* LaPt2Zn2 (space group #139): GGA-PBEsol density 11.59 g/cm3, electronic DOS g(E_F) 0.42 per eV per atom